| Formula | Symmetry | Functional | Energy above hull [meV/atom] | Cohesive energy [eV/atom] | States at Fermi level [per eV per atom] | Unenhanced Sommerfeld coefficient [mJ/(mol K²)] | Density [g/cm³] | Formation energy with spin-orbit coupling [eV/atom] |
|---|---|---|---|---|---|---|---|---|
| orthorhombic KCeNpS4 | Imma, orthorhombic | r2SCAN+rVV10 | 107 | 5.15 | 0.86 | 14.14 | 4.23 | -1.933 |
| hexagonal LaNi3Ir2 | P6/mmm, hexagonal | r²SCAN | 0.0 | 5.76 | 0.72 | 10.20 | 12.54 | -0.410 |